Crystal, Symmetry, Theory, Result
Li3Cr2PuSe6, C2/m, r²SCAN, volume of the conventional unit cell 487.2 Å³; number of formula units Z 2; volume per atom 20.30 Å³
NiMnCl6, R-3, r2SCAN+rVV10, "unit cell volume (hexagonal axes, 24 atoms) 471.1 Å³"
Co2F3, C2/c, r2SCAN+U, volume of the conventional unit cell (Z = 4) 233.8 Å³; volume per atom 11.69 Å³
EuCoGeN, P4/nmm, r²SCAN, cell volume V 121.1 Å³; number of atoms in the cell 8
BaCr2Cl6, Cmcm, GGA-PBE, unit cell volume (Z = 4) 942.1 Å³; volume per atom 26.17 Å³
cubic calcium hexafluorozirconate, Fm-3m, r²SCAN, unit-cell volume 621.4 Å³; number of formula units Z 4; volume per atom 19.42 Å³
ivsite (Na3(HSO4)(SO4)), -, r²SCAN, unit cell volume 717.4 Å³; number of formula units Z 4
sodium tetrachloropalladate, P4/mmm, r2SCAN+rVV10, unit cell volume (7 atoms) 161.3 Å³
MgRhTl, Pmma, r²SCAN, unit cell volume (Z = 2) 123.4 Å³
FePt4Co2Ni, P-4m2, GGA-PBE, volume of the conventional unit cell 108.6 Å³; number of atoms in the cell 8
Cr2S3, R-3c, GGA-PBEsol, unit cell volume (hexagonal axes) 488.8 Å³; number of atoms in the cell 30; volume per atom 16.29 Å³
CsCNO, Pnma, GGA-PBEsol, volume of the unit cell (16 atoms) 375.3 Å³; volume per atom 23.46 Å³